First-principles data

Ba2YBiO6 (space group C2/m)
functional: r2SCAN
electric field gradient V_zz at Ba: -3.77 ×10²¹ V/m²
Ba-site field-gradient asymmetry parameter: 0.57
unsigned quadrupole coupling constant (QCC) of Ba: 21.5 MHz
highest Ba NQR frequency: 11.3 MHz
electric field gradient V_zz at Y: -0.76 ×10²¹ V/m²
Y-site field-gradient asymmetry parameter: 0.93